DFT results

Nb4Ta5 [Fmmm, orthorhombic], ε_[010] = -1.5%, uniaxial by r2SCAN => maximum first-shell bond length around tantalum 2.879 Å